At the DFT (r2SCAN) level, rhombohedral ScPd4Ga3 (No. 146) shows a net moment of 0.00 μB/formula unit.
At the r2SCAN+rVV10 level, trigonal Mg2OF2 (No. 164) shows a total spin moment of 0.00 μB/formula unit.
At the optB86b-vdW level, A15 Nb3Ir shows a total magnetic moment of 0.00 μB/formula unit.
At the DFT (r2SCAN) level, AgTiNbO5 (Cm) shows a magnetic moment of 0.00 μB per formula unit.
According to r2SCANh, orthorhombic AgBi3O4Br2 (No. 38) has a magnetic moment per formula unit of 0.00 μB.
At the DFT (r2SCAN) level, tetragonal CoGaGe2 (No. 139) (remark: the magnetic order is undecided) shows a total spin moment of 0.00 μB/formula unit.
According to hybrid DFT (HSE06), monoclinic yttrium orthoniobate (YNbO4) (No. 13) has a total spin moment of 0.00 μB per formula unit.
At the revTPSS level, Fe21Al2B6 (Fm-3m) (remark: the magnetic order is undecided) shows a net moment of 42.12 μB/formula unit.